As1 Eu1 Na1 S4 (space group Ama2) / r²SCAN / vibrational entropy (50 K) 34.3 J/(mol K) / vibrational entropy (100 K) 88.9 J/(mol K) / vibrational entropy (200 K) 176.4 J/(mol K) / vibrational entropy (298 K) 238.0 J/(mol K) / vibrational entropy (600 K) 354.9 J/(mol K) / vibrational entropy (1000 K) 443.1 J/(mol K)
Zn3(BO3)(PO4) (space group Cm) / r²SCAN / vibrational entropy (50 K) 16 J/(mol K) / vibrational entropy (100 K) 56 J/(mol K) / vibrational entropy (200 K) 142 J/(mol K) / vibrational entropy (298 K) 214 J/(mol K) / vibrational entropy (600 K) 377 J/(mol K) / vibrational entropy (1000 K) 516 J/(mol K)
B1 Hf5 N4 (space group I4/m) / r²SCAN / vibrational entropy (50 K) 15 J/(mol K) / vibrational entropy (100 K) 62 J/(mol K) / vibrational entropy (200 K) 149 J/(mol K) / vibrational entropy (298 K) 220 J/(mol K) / vibrational entropy (600 K) 373 J/(mol K) / vibrational entropy (1000 K) 495 J/(mol K)
Hf2 Zn1 (space group I4/mmm) / r²SCAN / vibrational entropy (50 K) 15.6 J/(mol K) / vibrational entropy (100 K) 47.1 J/(mol K) / vibrational entropy (200 K) 92.1 J/(mol K) / vibrational entropy (298 K) 120.6 J/(mol K) / vibrational entropy (600 K) 171.9 J/(mol K) / vibrational entropy (1000 K) 210.0 J/(mol K)
DyCoO3 (dysprosium cobaltate) (space group Pnma) / r²SCAN+U / vibrational entropy (50 K) 5.0 J/(mol K) / vibrational entropy (100 K) 19.5 J/(mol K) / vibrational entropy (200 K) 55.0 J/(mol K) / vibrational entropy (298 K) 88.0 J/(mol K) / vibrational entropy (600 K) 162.0 J/(mol K) / vibrational entropy (1000 K) 222.5 J/(mol K)
As3 Fe1 O9 (space group Cc) / r²SCAN+U / vibrational entropy (50 K) 20 J/(mol K) / vibrational entropy (100 K) 66 J/(mol K) / vibrational entropy (200 K) 166 J/(mol K) / vibrational entropy (298 K) 250 J/(mol K) / vibrational entropy (600 K) 434 J/(mol K) / vibrational entropy (1000 K) 589 J/(mol K)
As4 Ba3 Li4 (space group Immm) / r²SCAN / vibrational entropy (50 K) 51 J/(mol K) / vibrational entropy (100 K) 143 J/(mol K) / vibrational entropy (200 K) 288 J/(mol K) / vibrational entropy (298 K) 386 J/(mol K) / vibrational entropy (600 K) 571 J/(mol K) / vibrational entropy (1000 K) 710 J/(mol K)
Bi2 Mg1 O6 Sn1 (space group R3) / r²SCAN / vibrational entropy (50 K) 24 J/(mol K) / vibrational entropy (100 K) 68 J/(mol K) / vibrational entropy (200 K) 157 J/(mol K) / vibrational entropy (298 K) 231 J/(mol K) / vibrational entropy (600 K) 385 J/(mol K) / vibrational entropy (1000 K) 508 J/(mol K)
Th(NO3)2(OH)2·2H2O (space group C2/c) / r²SCAN+rVV10 / vibrational entropy (50 K) 27 J/(mol K) / vibrational entropy (100 K) 87 J/(mol K) / vibrational entropy (200 K) 201 J/(mol K) / vibrational entropy (298 K) 296 J/(mol K) / vibrational entropy (600 K) 513 J/(mol K) / vibrational entropy (1000 K) 707 J/(mol K)
B2 Ca1 Rh2 (space group Fddd) / r²SCAN / vibrational entropy (50 K) 7.0 J/(mol K) / vibrational entropy (100 K) 29.5 J/(mol K) / vibrational entropy (200 K) 76.0 J/(mol K) / vibrational entropy (298 K) 113.0 J/(mol K) / vibrational entropy (600 K) 190.0 J/(mol K) / vibrational entropy (1000 K) 251.0 J/(mol K)
YAuO3 (space group P21/m) / r²SCAN / vibrational entropy (50 K) 8.0 J/(mol K) / vibrational entropy (100 K) 27.5 J/(mol K) / vibrational entropy (200 K) 69.0 J/(mol K) / vibrational entropy (298 K) 104.0 J/(mol K) / vibrational entropy (600 K) 180.0 J/(mol K) / vibrational entropy (1000 K) 241.0 J/(mol K)
2H-carborundum (SiC) (space group P6_3mc) / r²SCAN / vibrational entropy (50 K) 0.2 J/(mol K) / vibrational entropy (100 K) 1.4 J/(mol K) / vibrational entropy (200 K) 7.8 J/(mol K) / vibrational entropy (298 K) 16.2 J/(mol K) / vibrational entropy (600 K) 40.6 J/(mol K) / vibrational entropy (1000 K) 63.2 J/(mol K); vs lab value: SiC (phase not stated): standard entropy 16.61 J/(mol K) (298.15 K)
alpha-iron tetraphosphide (FeP4) / r²SCAN / vibrational entropy (50 K) 1.5 J/(mol K) / vibrational entropy (100 K) 12.0 J/(mol K) / vibrational entropy (200 K) 49.5 J/(mol K) / vibrational entropy (298 K) 85.0 J/(mol K) / vibrational entropy (600 K) 162.0 J/(mol K) / vibrational entropy (1000 K) 223.0 J/(mol K)
Br3 Ir1 Te6 (space group R-3c) / r²SCAN+rVV10 / vibrational entropy (50 K) 85 J/(mol K) / vibrational entropy (100 K) 197 J/(mol K) / vibrational entropy (200 K) 349 J/(mol K) / vibrational entropy (298 K) 444 J/(mol K) / vibrational entropy (600 K) 616 J/(mol K) / vibrational entropy (1000 K) 743 J/(mol K)
Ba2 Ga1 O5 Sc1 (space group Imma) / r²SCAN / vibrational entropy (50 K) 18.0 J/(mol K) / vibrational entropy (100 K) 63.0 J/(mol K) / vibrational entropy (200 K) 152.1 J/(mol K) / vibrational entropy (298 K) 220.5 J/(mol K) / vibrational entropy (600 K) 361.8 J/(mol K) / vibrational entropy (1000 K) 472.5 J/(mol K)
Mn15O20Br6 (space group Fm-3m) / r²SCAN+U / vibrational entropy (50 K) 57 J/(mol K) / vibrational entropy (100 K) 226 J/(mol K) / vibrational entropy (200 K) 566 J/(mol K) / vibrational entropy (298 K) 857 J/(mol K) / vibrational entropy (600 K) 1476 J/(mol K) / vibrational entropy (1000 K) 1976 J/(mol K)
Be1 Hg1 Se2 (space group I-42d) / r²SCAN / vibrational entropy (50 K) 26.8 J/(mol K) / vibrational entropy (100 K) 59.2 J/(mol K) / vibrational entropy (200 K) 107.6 J/(mol K) / vibrational entropy (298 K) 141.6 J/(mol K) / vibrational entropy (600 K) 207.2 J/(mol K) / vibrational entropy (1000 K) 257.2 J/(mol K)
In6 O12 W1 (space group R-3) / r²SCAN / vibrational entropy (50 K) 30 J/(mol K) / vibrational entropy (100 K) 110 J/(mol K) / vibrational entropy (200 K) 270 J/(mol K) / vibrational entropy (298 K) 405 J/(mol K) / vibrational entropy (600 K) 694 J/(mol K) / vibrational entropy (1000 K) 925 J/(mol K)
Au1 O3 Sb1 (space group C2/m) / r²SCAN / vibrational entropy (50 K) 16.0 J/(mol K) / vibrational entropy (100 K) 39.5 J/(mol K) / vibrational entropy (200 K) 81.0 J/(mol K) / vibrational entropy (298 K) 115.0 J/(mol K) / vibrational entropy (600 K) 189.5 J/(mol K) / vibrational entropy (1000 K) 250.5 J/(mol K)
LaSeF (lanthanum fluoroselenide) (space group P6_3/mmc) / r²SCAN / vibrational entropy (50 K) 10.8 J/(mol K) / vibrational entropy (100 K) 35.4 J/(mol K) / vibrational entropy (200 K) 75.0 J/(mol K) / vibrational entropy (298 K) 102.0 J/(mol K) / vibrational entropy (600 K) 152.4 J/(mol K) / vibrational entropy (1000 K) 190.2 J/(mol K)
Cd1 H1 K2 S4 Sb1 (space group P-1) / r²SCAN+rVV10 / vibrational entropy (50 K) 50.4 J/(mol K) / vibrational entropy (100 K) 126.9 J/(mol K) / vibrational entropy (200 K) 239.4 J/(mol K) / vibrational entropy (298 K) 316.8 J/(mol K) / vibrational entropy (600 K) 461.7 J/(mol K) / vibrational entropy (1000 K) 571.5 J/(mol K)
WC-type niobium mononitride (NbN) / r²SCAN / vibrational entropy (50 K) 0.4 J/(mol K) / vibrational entropy (100 K) 3.6 J/(mol K) / vibrational entropy (200 K) 15.8 J/(mol K) / vibrational entropy (298 K) 28.4 J/(mol K) / vibrational entropy (600 K) 57.8 J/(mol K) / vibrational entropy (1000 K) 81.8 J/(mol K); vs lab value: NbN (phase not stated): standard entropy 34.5 J/(mol K) (298 K)
Ca2 K3 O6 Ru1 (space group C2/m) / r²SCAN / vibrational entropy (50 K) 14 J/(mol K) / vibrational entropy (100 K) 64 J/(mol K) / vibrational entropy (200 K) 174 J/(mol K) / vibrational entropy (298 K) 266 J/(mol K) / vibrational entropy (600 K) 455 J/(mol K) / vibrational entropy (1000 K) 604 J/(mol K)
O6 Pd1 Pt2 Zn1 (space group Cmmm) / r²SCAN / vibrational entropy (50 K) 12 J/(mol K) / vibrational entropy (100 K) 46 J/(mol K) / vibrational entropy (200 K) 118 J/(mol K) / vibrational entropy (298 K) 182 J/(mol K) / vibrational entropy (600 K) 327 J/(mol K) / vibrational entropy (1000 K) 448 J/(mol K)